| Crystal | Space group | Case | Theory | Remark | Lowest zone-center optical phonon frequency (negative if imaginary) [cm^-1] |
|---|---|---|---|---|---|
| cubic MnGa | P213 | at a pressure of 15 GPa | r²SCAN | - | 81.26 |
| rhombohedral Y2CBr2 | R-3m | sheared by +2.4% between the [11-20] and [0001] axes | PET-MAD-S 1.6+D3(BJ) (machine-learned potential) | - | 79.69 |
| tetragonal V2Mn | I4/mmm | -1.5% equibiaxial strain in (110), other strain components zero | HSE06 | - | 255.1 |
| Pd3AgCu2 | P4/mmm | - | HSE06 | - | 93.83 |
| tetragonal SrMn2As2 | I4/mmm | at a pressure of 0.5 GPa | r²SCAN | - | 76.81 |
| tetragonal AlB4N5 | I-4m2 | - | SevenNet-l3i5 (machine-learned potential) | - | 216.9 |
| trigonal CsNaAg2Se2 | P-3m1 | - | PET-OMAD-S (machine-learned potential) | - | 46.46 |
| SnGe | P-3m1 | at 2 GPa | MACE-MPA-0 (machine-learned potential) | - | 47.48 |
| monoclinic Ba2Sn3O8 | C2/m | (001) biaxial strain, ε = +0.75% | SevenNet-l3i5 (machine-learned potential) | - | 92.59 |
| Ga5AlSb4As2 | P3m1 | - | MACE-MPA-0 (machine-learned potential) | - | 18.43 |
| trigonal InSi2HS | P3m1 | - | rev-vdW-DF2 | - | 68.37 |
| Sn3S2SeTe3 | R3 | - | rev-vdW-DF2 | doubtful: it relaxed to a cell whose proportions differ from the given one's by over 8% | 53.44 |
| tetragonal Ti2Cd | I4/mmm | - | HSE06 | - | 101.9 |
| orthorhombic Zn7S3Te4 | Imm2 | - | Stillinger-Weber (force field) | - | 44.40 |
| NbMoTe4 | P-6m2 | - | r2SCAN+rVV10 | - | 23.13 |
| antifluorite dimagnesium carbide | - | +3% equibiaxial strain in (001), other strain components zero | SevenNet-0+D3(BJ) (machine-learned potential) | - | 317.4 |
| trigonal Hf3TiP4 | P3m1 | at a pressure of 2.5 GPa | r²SCAN | - | 90.07 |
| tetragonal vanadium mononitride (VN) | I41md | - | PBEsol | - | 303.8 |
| delafossite CuGaO2 | R-3m | +0.5% biaxial strain in the (10-10) plane | LDA | - | 123.8 |
| rhombohedral C6H18Cr2N12 | R-3 | at a pressure of 1 GPa | rVV10 | - | 65.61 |
| hexagonal CuAg | P-6m2 | using the PdAg cell parameters | SevenNet-0 (machine-learned potential) | - | 67.69 |
| monoclinic Ba4P2IBr | P2/m | - | PBEsol | - | 46.80 |
| cubic ScTiW4 | F-43m | - | SevenNet-0 (machine-learned potential) | - | 68.59 |
| tetragonal Cd2SnSiAs4 | I-42m | - | LDA | - | 47.11 |
| rhombohedral Ga5N2Sb3 | R3m | - | PET-MAD-S 1.6 (machine-learned potential) | - | 31.80 |
| orthorhombic MnFePt | Imm2 | using the MnFeNi cell parameters | SevenNet-0 (machine-learned potential) | - | 134.0 |
| orthorhombic nickel monosilicide (NiSi) | Pmmn | sheared by +3% between the [010] and [100] axes | BEEF-vdW | - | 168.7 |
| cubic Ti3Ge | Pm-3n | - | LDA | - | 137.9 |
| rock-salt InSe | Fm-3m | +2.25% biaxial strain in the (001) plane | r²SCAN | - | 56.87 |
| In2S2Se | C2/c | - | PET-OMAD-S (machine-learned potential) | - | 53.77 |
| monoclinic GeCu2O4 | C2/c | +2.4% uniaxial strain parallel to [100] | PBEsol | - | 98.53 |
| monoclinic CSi3 | C2/m | - | PET-OMat-S (machine-learned potential) | - | 110.0 |